Computed values

PtSiSb (Pbca) / r2SCAN meta-GGA / m*_DOS (electrons): 1.1 m0 / conduction-band effective DOS at 300 K: 2.8e+19 cm⁻³ / energy separation to the next conduction band: 0.00 eV / hole effective mass mh*: 0.25 m0 / hole density-of-states effective mass: 0.79 m0 / NV (300 K): 1.7e+19 cm⁻³
PbCd2ZnF8 (P2/m) / r2SCAN meta-GGA / m*_DOS (electrons): 0.96 m0 / conduction-band effective DOS at 300 K: 2.3e+19 cm⁻³ / energy separation to the next conduction band: 1.90 eV / hole effective mass mh*: 2.1 m0 / hole density-of-states effective mass: 3.4 m0 / NV (300 K): 1.6e+20 cm⁻³
Rb3PrTb2Se6 (C2/m) / r2SCAN+rVV10 / m*_DOS (electrons): 1.3 m0 / conduction-band effective DOS at 300 K: 3.8e+19 cm⁻³ / energy separation to the next conduction band: 0.31 eV / hole effective mass mh*: 0.75 m0 / hole density-of-states effective mass: 1.4 m0 / NV (300 K): 4.2e+19 cm⁻³
ZrSn3F10 (Cmcm) / r2SCAN meta-GGA / m*_DOS (electrons): 2.6 m0 / conduction-band effective DOS at 300 K: 1e+20 cm⁻³ / energy separation to the next conduction band: 0.23 eV / hole effective mass mh*: 9.9 m0 / hole density-of-states effective mass: 10 m0 / NV (300 K): 7.9e+20 cm⁻³
SrCaAuP (F-43m) / r2SCAN meta-GGA / m*_DOS (electrons): 1.3 m0 / conduction-band effective DOS at 300 K: 3.6e+19 cm⁻³ / energy separation to the next conduction band: 1.16 eV / hole effective mass mh*: 0.20 m0 / hole density-of-states effective mass: 0.77 m0 / NV (300 K): 1.7e+19 cm⁻³
Os2As3P (Pm) / r2SCAN meta-GGA / m*_DOS (electrons): 1.6 m0 / conduction-band effective DOS at 300 K: 4.9e+19 cm⁻³ / energy separation to the next conduction band: 0.07 eV / hole effective mass mh*: 1.2 m0 / hole density-of-states effective mass: 2.3 m0 / NV (300 K): 8.8e+19 cm⁻³
MnPaTeS2 (P2_1/m) / r2SCAN meta-GGA / m*_DOS (electrons): 12 m0 / conduction-band effective DOS at 300 K: 1.1e+21 cm⁻³ / energy offset of the next same-spin conduction band: 0.00 eV / hole effective mass mh*: 2.9 m0 / hole density-of-states effective mass: 2.8 m0 / NV (300 K): 1.2e+20 cm⁻³
Sc2(SeO3)(SeO4)(TeO3) (P2_1/c) / r2SCAN meta-GGA / m*_DOS (electrons): 11 m0 / conduction-band effective DOS at 300 K: 9.3e+20 cm⁻³ / energy separation to the next conduction band: 0.00 eV / hole effective mass mh*: 8.3 m0 / hole density-of-states effective mass: 7.6 m0 / NV (300 K): 5.3e+20 cm⁻³
Ti3TeI4Br3 (P3m1) / r2SCAN+U+rVV10 / m*_DOS (electrons): 5.3 m0 / conduction-band effective DOS at 300 K: 3.1e+20 cm⁻³ / energy offset of the next same-spin conduction band: 0.02 eV / hole effective mass mh*: 3.0 m0 / hole density-of-states effective mass: 4.2 m0 / NV (300 K): 2.2e+20 cm⁻³
Pr5C2Br9 (P2_1/c) / r2SCAN+rVV10 / m*_DOS (electrons): 4.4 m0 / conduction-band effective DOS at 300 K: 2.3e+20 cm⁻³ / energy separation to the next conduction band: 0.00 eV / hole effective mass mh*: 8.7 m0 / hole density-of-states effective mass: 7.4 m0 / NV (300 K): 5.1e+20 cm⁻³
RbBaHgBi (F-43m) / r2SCAN+rVV10 / m*_DOS (electrons): 1.1 m0 / conduction-band effective DOS at 300 K: 3e+19 cm⁻³ / energy separation to the next conduction band: 1.07 eV / hole effective mass mh*: 0.40 m0 / hole density-of-states effective mass: 2.0 m0 / NV (300 K): 7.2e+19 cm⁻³
NaGdTe4 (P4/nbm) / r2SCAN+rVV10 / m*_DOS (electrons): 3.0 m0 / conduction-band effective DOS at 300 K: 1.3e+20 cm⁻³ / energy offset of the next same-spin conduction band: 0.00 eV / hole effective mass mh*: 0.45 m0 / hole density-of-states effective mass: 0.83 m0 / NV (300 K): 1.9e+19 cm⁻³
Cs2MnSnO4 (I-4) / r2SCAN+U / m*_DOS (electrons): 0.41 m0 / conduction-band effective DOS at 300 K: 6.5e+18 cm⁻³ / energy offset of the next same-spin conduction band: 1.35 eV / hole effective mass mh*: 5.9 m0 / hole density-of-states effective mass: 6.2 m0 / NV (300 K): 3.9e+20 cm⁻³
ZnB2C8N8 (P-3m1) / r2SCAN+rVV10 / m*_DOS (electrons): 1.8 m0 / conduction-band effective DOS at 300 K: 6e+19 cm⁻³ / energy separation to the next conduction band: 0.19 eV / hole effective mass mh*: 6.5 m0 / hole density-of-states effective mass: 15 m0 / NV (300 K): 1.4e+21 cm⁻³
C14H26N4O10 (P-1) / r2SCAN+rVV10 / m*_DOS (electrons): 14 m0 / conduction-band effective DOS at 300 K: 1.3e+21 cm⁻³ / energy separation to the next conduction band: 1.12 eV / hole density-of-states effective mass: 20 m0 / NV (300 K): 2.2e+21 cm⁻³ / energy spacing of the two uppermost valence bands: 0.23 eV
C6H6OS4 (Cc) / r2SCAN+rVV10 / m*_DOS (electrons): 5.4 m0 / conduction-band effective DOS at 300 K: 3.1e+20 cm⁻³ / energy separation to the next conduction band: 0.00 eV / hole effective mass mh*: 3.5 m0 / hole density-of-states effective mass: 5.3 m0 / NV (300 K): 3.1e+20 cm⁻³